Simulation summary

Ga4NPAs2 in Ama2
functional: DFT (PBEsol)
cell volume V: 595.0 Å³
number of atoms in the cell: 32

InHF2 in P4/mmm
functional: DFT (PBE)
cell volume V: 67.60 Å³
number of formula units Z: 1

Sn3C in R-3m
functional: PET-OMat-S (machine-learned potential)
cell volume V (hexagonal axes): 261.0 Å³
number of atoms in the cell: 12

Sc3Au2In in P4/mmm
functional: SevenNet-l3i5 (machine-learned potential)
cell volume V: 126.1 Å³
number of atoms in the cell: 6

YAu2InSe5 in P2_1/m
functional: r2SCAN+rVV10
cell volume V (36 atoms): 919.1 Å³

Ga2Te3 in Cc
functional: vdW-DF-cx
cell volume V: 618.4 Å³
number of formula units Z: 4
volume per atom: 30.92 Å³

Y2Ga2AlN5 in R3m
functional: HSE06 hybrid DFT
cell volume V (hexagonal axes, Z = 3): 412.6 Å³

CaHgP in P-62m
functional: DFT (PBEsol)
cell volume V (Z = 3): 197.1 Å³

ZnS in P3m1
functional: PET-MAD-S 1.6 (machine-learned potential)
cell volume V (Z = 10): 391.7 Å³

Ca3MgSe4 in P4/mmm
functional: r2SCAN+rVV10
cell volume V: 196.2 Å³
number of formula units Z: 1

BaCu2SiTe3Se in Cm
functional: r2SCAN meta-GGA
cell volume V: 452.4 Å³
number of atoms in the cell: 16

NaTl3U2S6 in C2/m
functional: r2SCAN+rVV10
cell volume V (24 atoms): 629.8 Å³

Cu6CrO8 in Pm-3
functional: r2SCAN+U
cell volume V: 156.6 Å³
number of formula units Z: 1

SrYPd6B in F-43m
functional: r2SCAN meta-GGA
cell volume V: 594.4 Å³
number of atoms in the cell: 36

LaSbO2Se in I4mm
functional: r2SCAN meta-GGA
cell volume V: 186.5 Å³
number of atoms in the cell: 10
volume per atom: 18.65 Å³

molybdenum (Mo) in I4/mmm
functional: DFT-LDA
cell volume V: 30.76 Å³
number of atoms in the cell: 2
volume per atom: 15.38 Å³